{"compound": "SnGeS4", "space_group": "P-3m1", "method": "DFT (LDA)", "volume of the conventional unit cell [Å³]": 119.6, "number of atoms in the cell": 6, "volume per atom [Å³]": 19.93}
{"compound": "SnSrSb₂", "space_group": "I4̄2d, tetragonal", "method": "r2SCAN+rVV10", "volume of the conventional unit cell [Å³]": 582.1, "number of atoms in the cell": 16}
{"compound": "NiPt3Si4", "space_group": "Pm", "method": "DFT-PBE", "volume of the conventional unit cell [Å³]": 116.8, "number of atoms in the cell": 8}
{"compound": "Sr₂Ba₃Ge₃", "space_group": "Ima2, orthorhombic", "method": "DFT-r2SCAN", "volume of the conventional unit cell (Z = 4) [Å³]": 1154, "volume per atom [Å³]": 36.07}
{"compound": "Zr2N", "space_group": "I41/amd", "method": "TM", "volume of the conventional unit cell (12 atoms) [Å³]": 195.5}
{"compound": "Li₃BP₂O₈", "space_group": "P1̄, triclinic", "method": "DFT-r2SCAN", "volume of the conventional unit cell [Å³]": 278.9, "number of atoms in the cell": 28, "volume per atom [Å³]": 9.960}
{"compound": "W₇Ni₃O₂₀", "space_group": "Cmmm, orthorhombic", "method": "DFT-r2SCAN", "volume of the conventional unit cell (Z = 2) [Å³]": 644.4}
{"compound": "TaS₄", "space_group": "P4/mcc, tetragonal", "method": "DFT-PBEsol", "volume of the conventional unit cell (Z = 2) [Å³]": 181.9, "volume per atom [Å³]": 18.19}
{"compound": "MnFeO2(OH)2", "space_group": "Cc", "method": "r2SCAN+U", "volume of the conventional unit cell (Z = 4) [Å³]": 269.1}
{"compound": "AlInTiSc", "space_group": "I4/mmm, tetragonal", "method": "PET-OMat-S (machine-learned potential)", "volume of the conventional unit cell (16 atoms) [Å³]": 310.5}
{"compound": "Tl3In3Ga2C6", "space_group": "Pm", "method": "DFT-PBEsol", "volume of the conventional unit cell (Z = 1) [Å³]": 234.7, "volume per atom [Å³]": 16.76}
{"compound": "cubic tricobalt tetraselenide", "method": "DFT-PBE", "volume of the conventional unit cell [Å³]": 953.7, "number of atoms in the cell": 56}
{"compound": "BeS", "space_group": "R-3m", "method": "r2SCAN+D3(BJ)", "volume of the conventional unit cell (hexagonal axes, 12 atoms) [Å³]": 186.2, "volume per atom [Å³]": 15.51}
{"compound": "In3GaN4", "space_group": "Cm", "method": "DFT-HSE06", "volume of the conventional unit cell [Å³]": 229.9, "number of atoms in the cell": 16}
{"compound": "ZnCdTe₂", "space_group": "P3m1, trigonal", "method": "PBEsol+D3(BJ)", "volume of the conventional unit cell [Å³]": 121.9, "number of formula units Z": 1}
{"compound": "MoP₂ (molybdenum diphosphide)", "space_group": "Cmc2₁, orthorhombic", "method": "DFT-r2SCAN", "volume of the conventional unit cell (Z = 4) [Å³]": 177.1}
{"compound": "ZrSSe", "space_group": "P3m1, trigonal", "method": "MACE-MPA-0+D3(BJ) (machine-learned potential)", "volume of the conventional unit cell [Å³]": 70.07, "number of atoms in the cell": 3}
{"compound": "Nb₄C₃N", "space_group": "Pm3̄m, cubic", "method": "DFT-PBEsol", "volume of the conventional unit cell (Z = 1) [Å³]": 87.00}
{"compound": "Hf4NbC3N2", "space_group": "Imm2", "method": "PET-MAD-S 1.6 (machine-learned potential)", "volume of the conventional unit cell (20 atoms) [Å³]": 238.6, "volume per atom [Å³]": 11.93}
{"compound": "rutile (titanium dioxide)", "method": "DFT-PBEsol", "volume of the conventional unit cell (Z = 2) [Å³]": 62.27}
{"compound": "ordered Hf₀.₅Zr₀.₅GeO₄", "space_group": "I4̄, tetragonal", "method": "BEEF-vdW", "volume of the conventional unit cell (24 atoms) [Å³]": 257.7}
{"compound": "PSeCl", "space_group": "R3m, rhombohedral", "method": "PET-OMAD-S+D3(BJ) (machine-learned potential)", "volume of the conventional unit cell (hexagonal axes) [Å³]": 185.7, "number of atoms in the cell": 9}
{"compound": "NH₄Be₂(BO₃)F₂ (ABBF)", "space_group": "R3, rhombohedral", "method": "r2SCAN+rVV10", "volume of the conventional unit cell (hexagonal axes, Z = 3) [Å³]": 321.8}
{"compound": "SrIF (strontium fluoroiodide)", "space_group": "P4/nmm, tetragonal", "method": "r2SCAN+rVV10", "volume of the conventional unit cell [Å³]": 158.2, "number of atoms in the cell": 6}